First-principles data

Q: What does r2SCAN with HSE06 band edges give for Co_{Ca} in calcium selenate (CaSeO₄) (space group I4₁/a, no. 88) (remark: further charges may be stable)?
A: The (3+/+) defect level below the bottom of the conduction band is 5.57 eV, the (+/0) defect level above the top of the valence band is 1.17 eV, the (+/0) defect level below the bottom of the conduction band is 4.61 eV, the (0/2-) defect level above the top of the valence band is 4.21 eV and the (0/2-) defect level below the bottom of the conduction band is 1.57 eV.

Q: What does r2SCAN with HSE06 band edges give for interstitial Cu in rutile MgF2 (space group P42/mnm) (remark: further charges may be stable)?
A: The (3+/2+) defect level below the bottom of the conduction band is 9.28 eV, the (2+/+) defect level above the top of the valence band is 3.30 eV and the (2+/+) defect level below the bottom of the conduction band is 6.17 eV.